First-principles data

Task: estimate the LDA result for Ru3Si in P4/mmm.
Answer: unit-cell volume 50.53 Å³ and number of formula units Z 1

Q: What does HSE06 give for Sn6PbSi3 in R3m, rhombohedral?
A: The unit-cell volume (hexagonal axes, Z = 3) is 924.2 Å³.

Task: estimate the r2SCAN result for LaNiN3 in C2/m, monoclinic.
Answer: unit-cell volume 319.4 Å³ and number of atoms in the cell 20

Task: estimate the MEAM (force field) result for MnCo3 in C2/m, monoclinic.
Answer: unit-cell volume (8 atoms) 89.67 Å³

Task: estimate the r2SCAN+rVV10 result for PtCu2Al4 in C2/m, monoclinic.
Answer: unit-cell volume 195.2 Å³ and number of formula units Z 2

Task: estimate the HSE06 result for ZnSn in C2/m.
Answer: unit-cell volume 87.67 Å³ and number of formula units Z 2

Task: estimate the PET-MAD-S 1.6+D3(BJ) (machine-learned potential) result for RbInBr4 in P21/c, monoclinic.
Answer: unit-cell volume 406.3 Å³ and number of atoms in the cell 12

Task: estimate the r2SCAN result for Li2MgGeO4 in P2/c, monoclinic.
Answer: unit-cell volume 139.7 Å³ and number of formula units Z 2

Q: What does PBEsol give for MgO?
A: The unit-cell volume (Z = 4) is 74.82 Å³.

Task: estimate the PBEsol result for Cu2CdGeTe4 in Ama2, orthorhombic.
Answer: unit-cell volume 907.4 Å³ and number of atoms in the cell 32

Task: estimate the r2SCAN+U result for MgV4O5 in C2/m.
Answer: unit-cell volume 198.2 Å³ and number of atoms in the cell 20

Task: estimate the r2SCAN result for YPd4Au8 in I4/mmm, tetragonal.
Answer: unit-cell volume 471.1 Å³ and number of atoms in the cell 26